DFT results

We ran hybrid DFT (HSE06) on S at the O position neighboring Al at the Ga position in monoclinic Ga2O3 (remark: Al_Ga–S_O(+6) can rearrange into a lower defect; Al_Ga–S_O(+6) may not be converged; the host may rearrange around Al_Ga–S_O(+6); S_O(+4) may not be converged; the host may rearrange around S_O(+4)) and found that its pair binding energy (energy released on pairing) for (Al_{Ga}–S_{O}) (q = +6) from Al_{Ga} (q = 0) + S_{O} (q = +4) + 2 h⁺ is 0.54 eV.
When Sr4BiO6 (R-3c) is calculated with DFT (r2SCAN), the Vzz at the Bi nucleus is -5.97 ×10²¹ V/m², the Bi quadrupolar asymmetry parameter ηQ is 0.00, the magnitude of CQ(Bi) is 60.9 MHz, the highest pure quadrupole resonance frequency of bismuth is 10.2 MHz, the Vzz at the O nucleus is 5.56 ×10²¹ V/m² and the O quadrupolar asymmetry parameter ηQ is 0.28.